Calculations on a Mg vacancy defect (VMg) in MgCdZn2Se4 [I-42m, tetragonal] with r2SCAN+rVV10 with HSE06 band edges (remark: further charges may be stable) yield a zero phonon line (electron capture at charge -1) of 1.22 eV, a relaxation energy (electron capture at charge -1) of 0.43 eV, a mean phonon energy (electron capture at charge -1) of 17 meV, a lower bound on the Huang Rhys factor (electron capture at charge -1) of 25.7, a classical barrier to nonradiative capture (electron capture at charge -1) of 0.36 eV and an emission peak if radiative (electron capture at charge -1) of 0.79 eV.
With r2SCAN with HSE06 band edges, we obtain for Sn at the Bi position (SnBi) in monoclinic BIT (at (0.45, 0.25, 0.74), Wyckoff 2a) a zero phonon line (hole capture at charge -1) of 2.00 eV, a relaxation energy (hole capture at charge -1) of 1.04 eV, a mean phonon energy (hole capture at charge -1) of 46 meV, a lower bound on the Huang Rhys factor (hole capture at charge -1) of 22.6, a classical barrier to nonradiative capture (hole capture at charge -1) of 0.22 eV and an emission peak if radiative (hole capture at charge -1) of 0.96 eV.
With r2SCAN with HSE06 band edges, we obtain for a Sr vacancy defect (VSr) in Sr2TeF2 [I4/mmm, tetragonal] (remark: further charges may be stable) a zero phonon line (electron capture at charge -1) of 2.30 eV.
With r2SCAN with HSE06 band edges, we obtain for N at the S position (NS) in DyPS4 [I41/acd, tetragonal] (at (x, y, z) = (0.07, 0.0, 0.84), Wyckoff 32g) a zero phonon line (electron capture at charge 0) of 2.36 eV, a relaxation energy (electron capture at charge 0) of 0.79 eV, a mean phonon energy (electron capture at charge 0) of 29 meV, a lower bound on the Huang Rhys factor (electron capture at charge 0) of 27.0, a classical barrier to nonradiative capture (electron capture at charge 0) of 0.77 eV and an emission peak if radiative (electron capture at charge 0) of 1.57 eV.
With r2SCAN+rVV10 with HSE06 band edges, we obtain for Cl at the Se position (ClSe) in TeSe5 [C2, monoclinic] (on the 4c site with fractional coordinates (0.11, 0.62, 0.82)) a zero phonon line (electron capture at charge +1) of 0.79 eV, a relaxation energy (electron capture at charge +1) of 0.52 eV, a mean phonon energy (electron capture at charge +1) of 9 meV, a lower bound on the Huang Rhys factor (electron capture at charge +1) of 60.8 and a classical barrier to nonradiative capture (electron capture at charge +1) of 0.03 eV.
With r2SCAN+rVV10 with HSE06 band edges, we obtain for H vacancy in C10H8Cl4O6Pb [C2/c] (site 8f at 0.23 0.42 0.75) a zero phonon line (hole capture at charge 0) of 2.58 eV and a relaxation energy (hole capture at charge 0) of 1.70 eV.
Calculations on Co at the Al position (CoAl) in La4Al2O9 [P21/c, monoclinic] (crystallographic site 4e, x/a = 0.15, y/b = 0.19, z/c = 0.62) with r2SCAN with HSE06 band edges yield a zero phonon line (hole capture at charge -1) of 3.15 eV, a relaxation energy (hole capture at charge -1) of 1.12 eV, a mean phonon energy (hole capture at charge -1) of 68 meV, a lower bound on the Huang Rhys factor (hole capture at charge -1) of 16.6 and an emission peak if radiative (hole capture at charge -1) of 2.03 eV.
Calculations on a C vacancy defect (VC) in C14H10N6S4Zn [P21212, orthorhombic] (on the 4c site with fractional coordinates (0.1, 0.3, 0.12)) with r2SCAN+rVV10 with HSE06 band edges (remark: further charges may be stable) yield a zero phonon line (electron capture at charge +1) of 2.15 eV, a relaxation energy (electron capture at charge +1) of 0.37 eV, a mean phonon energy (electron capture at charge +1) of 115 meV, a classical barrier to nonradiative capture (electron capture at charge +1) of 2.17 eV, an emission peak if radiative (electron capture at charge +1) of 1.79 eV and an emission width at 300 K (electron capture at charge +1) of 0.49 eV.
Calculations on Te on the Al site (TeAl) in chalcopyrite silver aluminum ditelluride with r2SCAN+rVV10 with HSE06 band edges yield a zero phonon line (electron capture at charge 0) of 1.14 eV, a relaxation energy (electron capture at charge 0) of 0.29 eV, an emission peak if radiative (electron capture at charge 0) of 0.85 eV and an emission width at 300 K (electron capture at charge 0) of 0.29 eV.
Calculations on F at the O position (FO) in Li7NbO6 [R3, rhombohedral] (9b position, fractional coordinates 0.05, 0.68, 0.1) with r2SCAN with HSE06 band edges (remark: further charges may be stable; The perfect crystal gains by a distortion that a defect or a carrier set off in another calculation, so it is probably unstable at 0 K, and these numbers are for the undistorted form) yield a zero phonon line (hole capture at charge 0) of 4.34 eV.
Calculations on Fe at the Mg position (FeMg) in B1 magnesium selenide with r2SCAN with HSE06 band edges yield a zero phonon line (electron capture at charge +1) of 1.78 eV, a relaxation energy (electron capture at charge +1) of 0.38 eV, a mean phonon energy (electron capture at charge +1) of 32 meV, a lower bound on the Huang Rhys factor (electron capture at charge +1) of 11.8, a classical barrier to nonradiative capture (electron capture at charge +1) of 1.27 eV and an emission peak if radiative (electron capture at charge +1) of 1.40 eV.
With r2SCAN with HSE06 band edges, we obtain for N on O's site in Sr2ZrO4 [Pbam] (site 4g at 0.21 0.05 0) (remark: further charges may be stable) a zero phonon line (electron capture at charge 0) of 3.10 eV, a relaxation energy (electron capture at charge 0) of 1.37 eV, a mean phonon energy (electron capture at charge 0) of 47 meV, a lower bound on the Huang Rhys factor (electron capture at charge 0) of 29.2, a classical barrier to nonradiative capture (electron capture at charge 0) of 0.55 eV and an emission peak if radiative (electron capture at charge 0) of 1.73 eV.
With HSE06 hybrid DFT, we obtain for Ca on Si's site in 4H-SiC [P63mc] (site 2a at 0 0 0) a zero phonon line (hole capture at charge -2) of 1.61 eV, a relaxation energy (hole capture at charge -2) of 0.40 eV, a mean phonon energy (hole capture at charge -2) of 65 meV, a lower bound on the Huang Rhys factor (hole capture at charge -2) of 6.1, a classical barrier to nonradiative capture (hole capture at charge -2) of 0.92 eV and an emission peak if radiative (hole capture at charge -2) of 1.21 eV.
With r2SCAN with HSE06 band edges, we obtain for a Ba vacancy defect (VBa) in BaHf2O5 [C2/m, monoclinic] (at (0, 0, 0), Wyckoff 2a) a zero phonon line (electron capture at charge -1) of 3.89 eV, a relaxation energy (electron capture at charge -1) of 1.19 eV, a mean phonon energy (electron capture at charge -1) of 49 meV, a lower bound on the Huang Rhys factor (electron capture at charge -1) of 24.3, a classical barrier to nonradiative capture (electron capture at charge -1) of 1.52 eV and an emission peak if radiative (electron capture at charge -1) of 2.70 eV.
With r2SCAN with HSE06 band edges, we obtain for Li in an interstitial position (Li(i)) in carbon [Fd-3m, cubic] (remark: further charges may be stable) a zero phonon line (hole capture at charge 0) of 4.59 eV, a relaxation energy (hole capture at charge 0) of 1.12 eV, a mean phonon energy (hole capture at charge 0) of 79 meV, a lower bound on the Huang Rhys factor (hole capture at charge 0) of 14.3, a classical barrier to nonradiative capture (hole capture at charge 0) of 2.68 eV and an emission peak if radiative (hole capture at charge 0) of 3.47 eV.
With r2SCAN with HSE06 band edges, we obtain for interstitial H in Ag2TeS3 [Cc] (remark: further charges may be stable) a zero phonon line (hole capture at charge -1) of 1.34 eV, a relaxation energy (hole capture at charge -1) of 0.34 eV, a mean phonon energy (hole capture at charge -1) of 23 meV, a classical barrier to nonradiative capture (hole capture at charge -1) of 0.75 eV, an emission peak if radiative (hole capture at charge -1) of 1.01 eV and an emission width at 300 K (hole capture at charge -1) of 0.32 eV.
Calculations on N at the O position (NO) in Ba2OTe [P4/nmm, tetragonal] with r2SCAN+rVV10 with HSE06 band edges yield a zero phonon line (hole capture at charge -1) of 1.83 eV, a relaxation energy (hole capture at charge -1) of 0.52 eV, a mean phonon energy (hole capture at charge -1) of 27 meV, a lower bound on the Huang Rhys factor (hole capture at charge -1) of 19.1, a classical barrier to nonradiative capture (hole capture at charge -1) of 0.82 eV and an emission peak if radiative (hole capture at charge -1) of 1.31 eV.
With r2SCAN with HSE06 band edges, we obtain for Ni at the Zn position (NiZn) in BaZn2Si2O7 [Cmcm, orthorhombic] a zero phonon line (electron capture at charge +1) of 3.77 eV, a relaxation energy (electron capture at charge +1) of 1.48 eV, a mean phonon energy (electron capture at charge +1) of 63 meV, a lower bound on the Huang Rhys factor (electron capture at charge +1) of 23.4, a classical barrier to nonradiative capture (electron capture at charge +1) of 0.89 eV and an emission peak if radiative (electron capture at charge +1) of 2.29 eV.
With r2SCAN with HSE06 band edges, we obtain for Fe at the Ag position (FeAg) in K2Ag4S3 [C2/m, monoclinic] (lattice site 4i, frac. coords [0.49, 0, 0.62]) (remark: further charges may be stable) a zero phonon line (hole capture at charge +1) of 0.44 eV, a relaxation energy (hole capture at charge +1) of 0.38 eV, a mean phonon energy (hole capture at charge +1) of 22 meV, a lower bound on the Huang Rhys factor (hole capture at charge +1) of 17.1 and a classical barrier to nonradiative capture (hole capture at charge +1) of 0.00 eV.
Calculations on O vacancy in CaTiGeO5 [C2/c] (site 4e at 0 0.07 0.25) with r2SCAN with HSE06 band edges (remark: further charges may be stable; By its imaginary polar vibration the perfect crystal would distort at 0 K, and these numbers are for the undistorted form) yield a zero phonon line (hole capture at charge +1) of 3.92 eV, a relaxation energy (hole capture at charge +1) of 0.93 eV, a mean phonon energy (hole capture at charge +1) of 87 meV, a lower bound on the Huang Rhys factor (hole capture at charge +1) of 10.7, a classical barrier to nonradiative capture (hole capture at charge +1) of 2.39 eV and an emission peak if radiative (hole capture at charge +1) of 2.99 eV.
Calculations on interstitial Li in Li4SeO5 [C2/c] with r2SCAN with HSE06 band edges (remark: further charges may be stable) yield a zero phonon line (hole capture at charge 0) of 3.60 eV, a relaxation energy (hole capture at charge 0) of 1.96 eV, a mean phonon energy (hole capture at charge 0) of 65 meV, a lower bound on the Huang Rhys factor (hole capture at charge 0) of 30.2, a classical barrier to nonradiative capture (hole capture at charge 0) of 0.34 eV and an emission peak if radiative (hole capture at charge 0) of 1.64 eV.
With r2SCAN with HSE06 band edges, we obtain for interstitial O in Zn4B6O13 [I-43m] a zero phonon line (hole capture at charge -1) of 3.16 eV, a relaxation energy (hole capture at charge -1) of 1.90 eV, an emission peak if radiative (hole capture at charge -1) of 1.26 eV and an emission width at 300 K (hole capture at charge -1) of 0.78 eV.
With r2SCAN with HSE06 band edges, we obtain for Sc on the Ag site (ScAg) in AgScS2 [P-3m1, trigonal] (remark: further charges may be stable) a zero phonon line (hole capture at charge +1) of 1.56 eV, a relaxation energy (hole capture at charge +1) of 0.26 eV, a mean phonon energy (hole capture at charge +1) of 35 meV, a lower bound on the Huang Rhys factor (hole capture at charge +1) of 7.6, a classical barrier to nonradiative capture (hole capture at charge +1) of 1.58 eV and an emission peak if radiative (hole capture at charge +1) of 1.29 eV.
Calculations on Ti on the Li site (TiLi) in Cs3LiTi7O16 [P1, triclinic] with r2SCAN with HSE06 band edges (remark: further charges may be stable) yield a zero phonon line (hole capture at charge +2) of 3.64 eV, a relaxation energy (hole capture at charge +2) of 0.92 eV, a mean phonon energy (hole capture at charge +2) of 82 meV, a lower bound on the Huang Rhys factor (hole capture at charge +2) of 11.2, a classical barrier to nonradiative capture (hole capture at charge +2) of 2.02 eV and an emission peak if radiative (hole capture at charge +2) of 2.73 eV.
Calculations on a Br vacancy defect (VBr) in K2(OH)Br [P21/m, monoclinic] with r2SCAN with HSE06 band edges yield a zero phonon line (hole capture at charge 0) of 3.95 eV, a relaxation energy (hole capture at charge 0) of 0.72 eV, a mean phonon energy (hole capture at charge 0) of 39 meV, a lower bound on the Huang Rhys factor (hole capture at charge 0) of 18.6, a classical barrier to nonradiative capture (hole capture at charge 0) of 3.62 eV and an emission peak if radiative (hole capture at charge 0) of 3.23 eV.
With r2SCAN with HSE06 band edges, we obtain for a S vacancy defect (VS) in Cu2MgSiSe2S2 [Fmm2, orthorhombic] a zero phonon line (electron capture at charge +2) of 1.44 eV, a relaxation energy (electron capture at charge +2) of 0.28 eV, a mean phonon energy (electron capture at charge +2) of 32 meV, a lower bound on the Huang Rhys factor (electron capture at charge +2) of 8.6, a classical barrier to nonradiative capture (electron capture at charge +2) of 1.23 eV and an emission peak if radiative (electron capture at charge +2) of 1.16 eV.
With r2SCAN with HSE06 band edges, we obtain for Mg at the Lu position (MgLu) in LuGG garnet (remark: further charges may be stable) a zero phonon line (electron capture at charge 0) of 3.96 eV, a relaxation energy (electron capture at charge 0) of 1.30 eV, a mean phonon energy (electron capture at charge 0) of 51 meV, a lower bound on the Huang Rhys factor (electron capture at charge 0) of 25.7, a classical barrier to nonradiative capture (electron capture at charge 0) of 1.37 eV and an emission peak if radiative (electron capture at charge 0) of 2.66 eV.
Calculations on Mn on In's site in SrIn2Se4 [Fddd] (site 32h at 0.09 0.0 0.95) with r2SCAN+rVV10 with HSE06 band edges yield a zero phonon line (electron capture at charge 0) of 1.64 eV.
Calculations on F at the S position (FS) in SrB2S4 [P21/c, monoclinic] (crystallographic site 4e, x/a = 0.27, y/b = 0.01, z/c = 0.86) with r2SCAN with HSE06 band edges yield a zero phonon line (electron capture at charge 0) of 2.24 eV, a relaxation energy (electron capture at charge 0) of 2.17 eV, a mean phonon energy (electron capture at charge 0) of 13 meV, a lower bound on the Huang Rhys factor (electron capture at charge 0) of 164.6 and a classical barrier to nonradiative capture (electron capture at charge 0) of 0.00 eV.
With r2SCAN with HSE06 band edges, we obtain for Mg at the Li position (MgLi) in lithium ditungstate [P-1, triclinic] (lattice site 2i, frac. coords [0.14, 0.5, 0.77]) (remark: further charges may be stable) a zero phonon line (hole capture at charge 0) of 3.71 eV, a relaxation energy (hole capture at charge 0) of 1.06 eV, a mean phonon energy (hole capture at charge 0) of 77 meV, a classical barrier to nonradiative capture (hole capture at charge 0) of 1.66 eV, an emission peak if radiative (hole capture at charge 0) of 2.65 eV and an emission width at 300 K (hole capture at charge 0) of 0.71 eV.
With r2SCAN+rVV10 with HSE06 band edges, we obtain for interstitial Mo (Mo(i)) in 2H-molybdenum(IV) selenide [P63/mmc, hexagonal] (remark: further charges may be stable; The perfect crystal gains by a distortion that a defect or a carrier set off in another calculation, so it is probably unstable at 0 K, and these numbers are for the undistorted form) a zero phonon line (hole capture at charge +1) of 0.76 eV, a relaxation energy (hole capture at charge +1) of 0.04 eV, an emission peak if radiative (hole capture at charge +1) of 0.73 eV and an emission width at 300 K (hole capture at charge +1) of 0.10 eV.
Calculations on O at the N position (ON) in boron nitride [F-43m, cubic] with DD-RSH-CAM (remark: further charges may be stable) yield a zero phonon line (hole capture at charge 0) of 5.97 eV, a relaxation energy (hole capture at charge 0) of 0.97 eV, a mean phonon energy (hole capture at charge 0) of 92 meV, a lower bound on the Huang Rhys factor (hole capture at charge 0) of 10.5, a classical barrier to nonradiative capture (hole capture at charge 0) of 6.48 eV and an emission peak if radiative (hole capture at charge 0) of 5.00 eV.